Crystal; Space group; Functional; Remark; Result
MgMnIrPt; F-43m; r²SCAN; not the ground state; "volume of the conventional unit cell 234.7 Å³; number of formula units Z 4; volume per atom 14.67 Å³"
Li4Ga4SSe7; No. 156; PBE+D3(BJ); -; "cell volume 316.7 Å³; number of formula units Z 1"
Li2CuGaF6; No. 12; r²SCAN; -; "unit cell volume 228.0 Å³; number of formula units Z 2; volume per atom 11.40 Å³"
Ni4TiGeO8; No. 216; r²SCAN+U; -; "volume of the unit cell 571.2 Å³; number of formula units Z 4"
Ni2GaSb; No. 187; HSE; -; "volume of the unit cell (Z = 1) 61.69 Å³; volume per atom 15.42 Å³"
3C-SiC; F-43m; r²SCAN; -; "volume of the unit cell 82.64 Å³; number of formula units Z 4"
ilmenite-type sodium niobate; -; GGA-PBE; -; "unit cell volume (hexagonal axes) 399.5 Å³; number of formula units Z 6; volume per atom 13.32 Å³"
In6P3As2Sb; P3m1; rSCAN; -; "cell volume V (Z = 1) 336.1 Å³; volume per atom 28.01 Å³"
BiHgF5; No. 156; HSE; -; unit cell volume (Z = 1) 104.4 Å³
MoTi4N5; No. 139; r²SCAN; -; unit cell volume (20 atoms) 192.1 Å³
Ti4CoAg; No. 123; rMS-RPBEl; -; "unit-cell volume 95.10 Å³; number of formula units Z 1; volume per atom 15.85 Å³"
PbHg4S3Se2; No. 107; GGA-PBEsol; -; cell volume V (20 atoms) 452.0 Å³
BaCaAs2; No. 187; vdW-DF3-opt1; -; "volume of the unit cell (4 atoms) 122.5 Å³; volume per atom 30.64 Å³"
Mn5FePt2Ni8; No. 2; MACE-MPA-0 (machine-learned potential); -; "unit cell volume 198.6 Å³; number of formula units Z 1"
PbZnSb4O12; P-31m; SevenNet-l3i5 (machine-learned potential); -; cell volume (Z = 1) 246.7 Å³
BaNiCuSb2; No. 119; r²SCAN; -; "cell volume V 233.4 Å³; number of formula units Z 2"
α-TeO2; P41212; r²SCAN; -; "conventional cell volume 180.8 Å³; number of formula units Z 4"
CoIrSi4; No. 166; HSE; -; unit cell volume (hexagonal axes, Z = 3) 246.6 Å³
Fe3NiSi; No. 198; GGA-PBEsol; -; "volume of the conventional unit cell 217.5 Å³; number of atoms in the cell 20"
Na2Ca5I12; No. 12; r²SCAN; -; unit cell volume (Z = 2) 1571 Å³
Sc2Sb; No. 129; r²SCAN+rVV10; -; "unit-cell volume 138.0 Å³; number of atoms in the cell 6"
ZrZnPbAl; No. 47; PET-OMAD-S (machine-learned potential); -; "cell volume V 76.46 Å³; number of atoms in the cell 4"
Ti2VMoSi8; No. 21; GGA-PBEsol; -; "conventional cell volume 320.4 Å³; number of atoms in the cell 24; volume per atom 13.35 Å³"
Ba2LaNbO6; No. 12; SevenNet-l3i5+D3(BJ) (machine-learned potential); -; "unit-cell volume 327.2 Å³; number of formula units Z 2"